First-principles data

Calculations on orthorhombic SrPtCd in Pnma with r²SCAN yield a volume of the conventional unit cell (12 atoms) of 291.1 Å³.

With DFT-LDA, we obtain for orthorhombic CO₂ in Pbcn a volume of the conventional unit cell (12 atoms) of 151.3 Å³.

Calculations on cubic Zr₄GeC₃ in P4̄3m with GGA-PBE yield a volume of the conventional unit cell (Z = 1) of 151.5 Å³.

Calculations on rhombohedral CdAg₄As₂ in R3̄m with PET-OMAD-S (machine-learned potential) yield a volume of the conventional unit cell (hexagonal axes) of 380.2 Å³ and a number of atoms in the cell of 21.

With MACE-MPA-0 (machine-learned potential), we obtain for orthorhombic LaAu₂Pt₃ in Cmmm a volume of the conventional unit cell of 240.4 Å³ and a number of formula units Z of 2.

With r²SCAN, we obtain for orthorhombic IrIn₂BiO₈ in Cmmm a volume of the conventional unit cell (24 atoms) of 306.4 Å³.

With HSE, we obtain for monoclinic KRbMg₃GeP₄ in P2 a volume of the conventional unit cell (10 atoms) of 254.4 Å³.

Calculations on rhombohedral Al₄BiAsSb₂ in R3m with DFT-LDA yield a volume of the conventional unit cell (hexagonal axes, 24 atoms) of 657.3 Å³.

Calculations on SrZrSb2 in R-3m with r2SCAN+rVV10 yield a volume of the conventional unit cell (hexagonal axes, 12 atoms) of 359.9 Å³ and a volume per atom of 29.99 Å³.

With r²SCAN, we obtain for hexagonal TiAs in P6₃/mmc a volume of the conventional unit cell (Z = 4) of 138.4 Å³.

Calculations on In2NbBr6 in C2/m with r²SCAN yield a volume of the conventional unit cell (18 atoms) of 571.8 Å³.

With r²SCAN, we obtain for tetragonal Pt₉ZnAl₁₇ in I4̄m2 a volume of the conventional unit cell of 925.6 Å³ and a number of formula units Z of 2.

Calculations on monoclinic W₅Ta₄ in C2/m with MACE-MPA-0 (machine-learned potential) yield a volume of the conventional unit cell of 304.7 Å³ and a number of formula units Z of 2.

Calculations on Na2UO4 in Fd-3m with r2SCANh yield a volume of the conventional unit cell of 840.6 Å³ and a number of formula units Z of 8.

With GGA-PBEsol, we obtain for monoclinic TiPdAu₆ in C2/m a volume of the conventional unit cell of 262.3 Å³ and a number of formula units Z of 2.

Calculations on ZrPt3Se5Te3 in P3m1 with rev-vdW-DF2 yield a volume of the conventional unit cell of 284.5 Å³, a number of formula units Z of 1 and a volume per atom of 23.71 Å³.